Computed values

We ran DFT-r2SCAN on Ca2Y2Rh3 (space group R-3m) and found that its maximum ρλ over the transport axes is 27.9 ×10⁻¹⁶ Ω m².

When Cd incorporated on the Mg sublattice (Cd_Mg) in cubic Mg-Ir-In compound MgIr₂In (space group Fm-3m) (1 out of 8) is calculated with DFT-r2SCAN, the a is 6.329 angstrom, the mean dopant–neighbour distance over the 8 closest atoms is 2.763 angstrom and the lattice volume change on a per-atom basis is 0.661 %.

We ran r2SCAN + spin-orbit coupling on trigonal VHgSbCl₆ (space group P312) and found that its orbital magnetic moment of vanadium with spins along c is -0.051 μB, its orbital magnetic moment of antimony with spins along c is 0.003 μB, its orbital moment μL of V with magnetisation parallel to [1 −1 0] is -0.045 μB and its orbital moment μL of Sb with magnetisation parallel to [1 −1 0] is 0.002 μB.

When tetragonal Y₂WC₂ (yttrium tungsten carbide) (space group P4₂/mnm) is calculated with DFT-r2SCAN, the reflectivity for light of wavelength 450 nm is 38 %, the reflectivity for light of wavelength 550 nm is 42 %, the reflectivity for light of wavelength 633 nm is 47 % and the reflectivity for light of wavelength 650 nm is 48 %.